| Formula | Space group | System | experimental value | Theory | Remark | Result |
|---|---|---|---|---|---|---|
| intermetallic NbIr | P2/m | - | - | PET-OMat-S (machine-learned potential) | without LO-TO splitting | highest optical phonon frequency at Γ 191 1/cm |
| Pb6O10BN | Pmmn | - | - | r2SCAN+rVV10 | - | effective mass of electrons 1.70 m_0 |
| CsBrF6 | R-3 | holes | - | HSE06 with spin–orbit coupling | The holes are so heavy that they may hop rather than move in bands, which the calculation assumes | thermopower S with 1e+18 carriers/cm³ at 900 K 835 uV/K; thermopower S with 1e+19 carriers/cm³ at 900 K 637 uV/K; thermopower S with 1e+20 carriers/cm³ at 900 K 438 uV/K; thermopower S with 1e+21 carriers/cm³ at 900 K 236 uV/K |
| marcasite RuP2 | - | - | optical gap 0.8 eV (298 K) | GW (G0W0@r2SCAN) | - | calculated minimum direct band gap 1.38 eV; quasiparticle weight at the valence band maximum 0.78; QP weight at the CBM 0.76; calculated band gap including spin-orbit coupling 0.96 eV; calculated direct gap Eg,dir with spin-orbit coupling included 1.37 eV |